{"compound": "Pt2ZrGa", "space_group": "Cmcm", "method": "r2SCAN meta-GGA", "main component Vzz of the EFG tensor at Zr [×10²¹ V/m²]": 3.69, "Zr-site field-gradient asymmetry parameter": 0.49, "magnitude of the Zr quadrupole coupling constant [MHz]": 15.7, "highest Zr NQR frequency [MHz]": 4.52, "main component Vzz of the EFG tensor at Ga [×10²¹ V/m²]": -3.00, "Ga-site field-gradient asymmetry parameter": 0.88}